Simulation summary

| crystal | symmetry | case | theory | result |
|---|---|---|---|---|
| GaAl5P3Sb3 | Pm | - | HSE06 hybrid DFT | theoretical maximum gap around the Fermi energy 1.053 eV; theoretical energy of the lowest unoccupied state relative to the highest occupied state 1.053 eV |
| AgAlTe2(101)/GaAs(110) | - | - | r2SCAN+rVV10 with HSE06 band edges | valence band lineup (film measured from the substrate) -0.371 eV; conduction band lineup (film measured from the substrate) 0.286 eV |
| monoclinic Mg-Pd-Ag compound MgPd2Ag2 | C2/m | - | r2SCAN meta-GGA | DOS at the Fermi level 0.32 per eV per atom |
| Ca4BiAsO | I4mm | - | r2SCAN + SOC | relaxation-time-normalized electrical conductivity of the undoped crystal at 600 K 0.00012 ×10¹⁸ per Ω m s; relaxation-time-normalized electrical conductivity of the undoped crystal at 900 K 0.0066 ×10¹⁸ per Ω m s |
| orthorhombic yttrium molybdenum oxide (Y2MoO5) | Pnma | at 600 K | r2SCAN+U | frequency at which the normalised accumulated lattice thermal conductivity for 100 nm crystallites reaches 50% 92 cm-1; frequency at which the normalised accumulated lattice thermal conductivity for 100 nm crystallites reaches 90% 234 cm-1 |
| hexagonal niobium ruthenium boride (NbRuB) | P-62m | - | r2SCAN meta-GGA | perceptual lightness L* 79; CIELAB red-green coordinate a* 3; CIELAB b* (+ yellow, − blue) -1; CIELAB chroma C* 3 |
| tetragonal Sr-Pd-Ag-Ga compound Sr2Pd3AgGa4 | P-4m2 | - | r2SCAN meta-GGA | bulk elastic modulus 82 GPa |
| monoclinic BaAgAuGeSe4 | C2 | - | r2SCAN+rVV10 | phonon cutoff frequency 292 cm-1; highest LO phonon frequency at Γ 292 cm-1; ⟨ω_ph⟩ 123 cm-1; Debye temperature Θ_D based on the mean phonon frequency ⟨ω⟩ 236 K; maximum phonon gap 40 cm-1; ZPVE 22.9 meV/atom |
| tetragonal Sr-Pt-Au-Sn compound SrPtAuSn2 | P4/nmm | - | r2SCAN meta-GGA | V/N 24 Å³ per atom |
| Y3Ru2 | I4/mmm | - | r2SCAN+rVV10 | spectral reflectance R(λ) at 450 nm 42 %; spectral reflectance R(λ) at 550 nm 47 %; spectral reflectance R(λ) at 633 nm 52 %; spectral reflectance R(λ) at 650 nm 53 % |
| orthorhombic La-Pt-Cu compound La2PtCu | Amm2 | -2.4% biaxial strain in the (100) plane | MACE-MPA-0 (machine-learned potential) | lowest zone-centre optic mode frequency (negative when imaginary) 63.76 cm-1 |
| cubic Ta-Co compound Ta3Co | Pm-3n | - | r2SCAN meta-GGA | formation energy 0.0 eV/atom |
| monoclinic potassium thallium magnesium bromide (KTlMgBr4) | P21/m | - | r2SCAN+rVV10 | electric field gradient (EFG) V_zz at magnesium nuclei 0.46 ×10²¹ V/m²; quadrupole asymmetry parameter for magnesium 0.50; magnitude of C_Q(Mg) 2.19 MHz; maximum magnesium nuclear quadrupole resonance (NQR) frequency 0.629 MHz |
| tetragonal chromium gallium nitride (Cr3GaN) | P-4m2 | - | r2SCAN meta-GGA | bulk elastic modulus 128 GPa |
| anticotunnite dimagnesium silicide | - | Sn-on-Mg substitution (12-fold site), 1 in 16 | OFR2 | electronic DOS in a window of about ±0.4 eV centered on the Fermi energy 0.226 states/eV per atom |
| Ba2InGaS5 | Cmc21 | electrons | r2SCAN + SOC | peak relaxation-time-normalized power factor at room temperature 8.8 ×10¹⁰ W/(m K² s); peak relaxation-time-normalized power factor at 600 K 18 ×10¹⁰ W/(m K² s); peak relaxation-time-normalized power factor at 900 K 27 ×10¹⁰ W/(m K² s) |
| orthorhombic Gd2MnSbO7 | Imma | - | r2SCAN+U | net magnetic moment μ 1.0 μB/atom |
| BaHI(001) with a Cu2MgSiSe4(110) overlayer | - | - | r2SCAN+rVV10 | ideal work of separation (W_sep) 0.18 J/m2; shortest interatomic distance across the interface 2.87 Å; interfacial dipole 0.32 eV |
| tetragonal Zr3GeO8 | I-42m | +2% biaxial strain in the (110) plane, other dimensions held | r2SCAN+D3(BJ)-ATM | mean clamped-ion dielectric constant 4.802; direction-averaged n(0) 2.191 |
| monoclinic zinc indium ruthenium oxide (Zn2InRuO6) | C2/c | - | r2SCAN meta-GGA | energy above the hull (EAH) 24 meV/atom; cohesive energy per atom 4.34 eV/atom; mass density 6.18 g cm⁻³ |
| tetragonal ordered MgTe0.2Se0.8(100) surface | I-4m2 | top layer Mg5TeSe4, then Mg5TeSe4, from the bulk band edges | r2SCAN+rVV10 | E_vac − E_CBM 3.4 eV |
| monoclinic hafnium dioxide | - | Sc-on-Hf substitution | r2SCAN with HSE06 band edges | zero-phonon transition energy for electron capture by the q = 0 defect 4.88 eV; mean phonon energy E_ph for capture of an electron by the 0 charge state 51 meV; S (Huang–Rhys, lower bound) for e⁻ capture at q = 0 21.3; classical energy barrier to non-radiative electron capture by the defect in charge state 0 3.37 eV; vertical emission energy for radiative electron capture by the 0 state 3.80 eV |
| tetragonal lithium yttrium sulfide (LiY5S8) | I-4 | - | r2SCAN meta-GGA | electron DOS mass m_de 0.73 m_0; effective density of states for electrons at room temperature 1.6e+19 per cm³; energy separation between the two lowest conduction bands 0.15 eV; hole eff. mass 1.1 m_0; density-of-states mass m_d* for holes 2.8 m_0; valence band effective density of states N_v at room temperature 1.2e+20 per cm³ |
| K3YSb2O6 | P-3m1 | - | r2SCAN meta-GGA | m_h (∥ ab) 1.3 m_0; effective mass of holes in the c direction 1.7 m_0 |